Tl<sub>9</sub>GaTi<sub>3</sub>O<sub>12</sub> (#6)
functional: r²SCAN
atomic volume: 19 A^3/atom

CmTlPo<sub>2</sub> (#166)
functional: r2SCAN+rVV10
Cm–Po nearest-neighbor distance: 3.22 Å
nearest-neighbour bond length d(Tl–Po): 3.48 Å